compound & space group & functional & total magnetic moment per formula unit [μB] \\
\hline
Ca2FeOsO6 & Pna21 & r²SCAN+U & 0.00 \\